First-principles data

Calculations on LaAuGa6 (space group P4/mmm) with HSE12s yield a volume of 20 Å³ per atom.
With DFT (r2SCAN), we obtain for Sc4CS (space group C2/m) a volume of 20 Å³ per atom.
Calculations on TiRuCoAl (space group Pmmm) with DFT (PBEsol) yield a volume of 13 Å³ per atom.
Calculations on Pd2Sn (space group P63/mmc) with DFT (PBEsol) yield a volume of 16 Å³ per atom.